First-principles data

Calculations on orthorhombic Al₂Fe₃ in Fdd2 with PET-OMat-S (machine-learned potential) (remark: without LO-TO splitting) yield a top optical phonon of 382 cm⁻¹.
With MACE-MPA-0 (machine-learned potential), we obtain for tetragonal CuRb₄KO₂Se in P4/mmm (remark: without LO-TO splitting) a top optical phonon of 622 cm⁻¹.